First-principles data

Crystal  Symmetry  Case  Theory  Remark  Result
Cs2MgNiCl6  P-3m1  -  r2SCAN+U+rVV10 shifted to the HSE06 gap  -  refractive index n (λ → ∞) 1.72; ion-clamped dielectric constant 2.96; index of refraction at 589 nm 1.74; birefringence in the long-wavelength limit 0.013; Δn at 589 nm 0.014; ν_d 45
tetragonal CaCu₉Sn₄  I4/mcm, #140  (1 1 0) facet  r²SCAN  -  surface formation energy 1.08 J/m2
I4/mmm In(001) on P21/m Ta2Se3(10-1)  -  -  r2SCAN+rVV10  -  ideal work of separation (W_sep) 0.573 J/m2; shortest nearest-neighbour distance across the interface 3.08 Å; Φ(In) − Φ(Ta₂Se₃) -0.581 eV
trigonal Sr₃Po₂Se  P3̄m1, #164  -  r2SCAN+rVV10  -  ΔE_hull 26 meV/atom; crystal binding energy relative to isolated atoms 4.18 eV per atom; theoretical density 5.80 g/cm3; formation energy with SOC -1.872 eV per atom
monoclinic Ba₂ZnV₂O₈  P2₁/c, #14  -  r²SCAN  without LO-TO splitting  ω_max(Γ) 927 cm^-1
TlHoGeBr6  P312  -  r2SCAN+rVV10 shifted to the HSE06 gap  -  n_o(589 nm) 2.18; index of refraction along c at a wavelength of 589 nm 2.14
monoclinic K₃InCl₆  P2₁/c, #14  -  r2SCAN+rVV10  -  DOS-weighted average of E − E_VBM over occupied Cl 3p states -1.10 eV
orthorhombic Fe₃Pt  Immm, #71  -  GGA-PBEsol  doubtful  magnetocrystalline anisotropy energy (positive for an easy axis) 0.331 meV/atom; magnetocrystalline anisotropy energy per unit volume (positive values favor an easy axis) 4.269 MJ/m³
monoclinic Pd₃Ag₈  C2/m, #12  -  r²SCAN  -  bare Drude plasma energy 6.54 eV; minimum unscreened plasma energy over polarizations 6.10 eV; plasmonic quality factor −ε_1/ε_2 at 633 nm 0.67; α_s (opaque sample) 29 %; luminous transmittance T_lum for a 10 nm thin film 38 %; hyperbolic window width 0.00 eV
orthorhombic Ba₂MgBi₂  Cmc2₁, #36  substitutional oxygen on the bismuth site, site 4a at 0 0.17 0.73  r2SCAN+rVV10 with HSE06 band edges  -  ZPL of the conduction-band-to-defect transition (initial charge state +1) 0.50 eV; lattice reorganization energy λ (e⁻ capture, initial q = +1) 0.49 eV
monoclinic Li₃Sc₂PuSe₆  C2/m, #12  -  HSE  -  theoretical bandgap 1.99 eV
rhombohedral La₃MnCo₈  R3m, #160  -  r²SCAN  -  theoretical density 8.22 g/cm3
P63/mmc V2GaC(0001) on Im-3m Cr(100), fit 2  -  -  r2SCAN+rVV10  -  ideal work of separation (W_sep) 3.81 J/m2; shortest nearest-neighbour distance across the interface 2.41 Å; Φ(V₂GaC) − Φ(Cr) 1.03 eV
trigonal CsInVCl₆  P312, #149  neutral vanadium interstitial, 27-atom cell  r²SCAN  not the ground state  total spin magnetic moment of the cell 8 μB; max. atomic spin moment m_s 2.483 μB
tetragonal CuMoF₆  I4/mmm, #139  -  r2SCAN+U  -  pressure coefficient of the band gap dE_g/dP 32.9 meV/GPa; theoretical ∂E_g/∂(ln V) -2.74 eV; theoretical derivative of the smallest direct gap with respect to ln V 1.95 eV; normalized volume derivative of the magnetic moment, (V/M)(dM/dV) 0.02; K 83.2 GPa
Sr2MgIr4Sb3  P-4m2  neutral Mg-on-Sb antisite (4-fold site), 30-atom cell  GGA-PBEsol  -  mean density of states in a window of roughly ±0.4 eV centred on E_F 0.481 states/eV per atom
Ge(110)–Fe₃Ge interface  -  -  r2SCAN with HSE06 band edges  -  Schottky barrier to the conduction band 0.501 eV; Schottky barrier to the valence band 0.151 eV
monoclinic Ba₂Pd₆PtSb  C2/m, #12  -  r²SCAN  -  ħω_p 2.67 eV; root-mean-square Fermi velocity 3.95 ×10⁵ m/s; interconnect figure of merit ρλ 28.8 ×10⁻¹⁶ Ω m²; ħω_p,min 2.46 eV; max. plasma freq. 2.83 eV; product of bulk resistivity and mean free path (ρ_0λ) along the optimal axis 25.7 ×10⁻¹⁶ Ω m²
orthorhombic Sr₃Mg₃Ag₈  Immm, #71  -  r²SCAN  -  color coordinate L* 90; color coordinate a* 0.00; color parameter b* 2; chroma (C*_ab) 2
tetragonal Hf₂TaSi₂  P4/mbm, #127  -  r2SCAN, quasi-harmonic to first order  -  direction-averaged linear expansion coefficient α_L(300 K) computed with the r2SCAN functional 6.5 ppm/K; average linear thermal expansion coefficient from 300 to 1000 K calculated with r2SCAN 7.0 ppm/K; mode-averaged Grüneisen parameter at 300 K calculated with the r²SCAN functional 1.53; r2SCAN thermal pressure coefficient at 300 K 3.34 MPa/K
tetragonal Sc₂RuCu  P4/mmm, #123  99Ru Mössbauer effect  r²SCAN  -  δ_IS (Ru, rel. to Ru metal) 0.04 mm/s; ruthenium nuclear quadrupole coupling e²Qq -0.67 mm/s; EFG V_zz (Ru) -8.68 ×10²¹ V/m²; Ru-site field-gradient asymmetry parameter 0.00
monoclinic LuY₃O₆  C2, #5  missing yttrium atom, site 4c at 0.0 0.28 0.25  r2SCAN with HSE06 band edges  -  PL band width W(300 K) for electron capture by the -2 state 0.62 eV
RuPd2NiGe2  P-4m2  -  AM05  -  mean density of states in a window of roughly ±0.2 eV centred on E_F 0.775 states/eV per atom
Co2MnS4  Fd-3m  -  r2SCAN shifted to the HSE06 gap  -  589 nm absorption coefficient due to k-conserving transitions 0.00 per μm; photovoltaic efficiency limit of a 0.5 μm film from direct optical transitions 12.1 %